Computed values

| Formula | Space group | Functional | Density [g/cm³] | Energy above competing phases [meV/atom] | Cohesive energy [eV/atom] |
|---|---|---|---|---|---|
| Cd₄ZnTe₅ | I-4, no. 82 | r2SCAN+rVV10 | 5.77 | 3 | 2.47 |